At the r²SCAN level, the (311) facet of molybdenum dinitride (MoN2) in Fd-3m shows a surface energy per unit area of 0.78 J m⁻².
At the r²SCAN level, the (11-1) facet of Sc15MnGdBa15O40 in P1 shows a surface energy per unit area of 1.03 J m⁻².
According to r²SCAN, the (100) facet of SnAg2BeS4 in I-42m (10.5 Å slab) has a surface energy per unit area of 0.76 J m⁻².
At the r²SCAN level, the (100) facet of B20 nickel monosilicide (NiSi termination above NiSi) shows a surface energy per unit area of 0.86 J m⁻².
At the r²SCAN level, the (10-1) facet of double perovskite strontium iron tungstate shows a surface energy per unit area of 1.07 J m⁻².
According to vdW-DF2, the (110) surface of Ca2La3Ir2 in C2/m (3.7 Å film) (remark: doubtful: it includes the strain energy of another functional's geometry) has a surface energy per unit area of 0.88 J m⁻².
According to r²SCAN+SOC, the (010) surface of Pd8AuIn2 in Immm (10.6 Å film) has a surface energy per unit area of 1.47 J m⁻².
At the PBEsol level, the (100) facet of ZnB2Se4 in I-4 shows a surface energy per unit area of 0.58 J m⁻².
At the PBEsol+D3(BJ) level, the (11-20) facet of Al3In2P5 in R3m (8.0 Å slab) (remark: doubtful: it includes the strain energy of another functional's geometry) shows a surface energy per unit area of 1.06 J m⁻².
According to r²SCAN, the (0001) surface of Zr5ZnSb3 in P63/mcm (ending in half a plane of Zr2Zn over Zr3Sb3) has a surface energy per unit area of 1.50 J m⁻².
According to r²SCAN+rVV10, the (11-23) facet of Ga2Sb2S in R-3m (remark: perhaps lowered by a distortion) has a surface energy per unit area of 0.29 J m⁻².
According to r²SCAN, the (221) surface of NaCuTa2O6 in P42/nmc (remark: may be polar) has a surface energy per unit area of 1.36 J m⁻².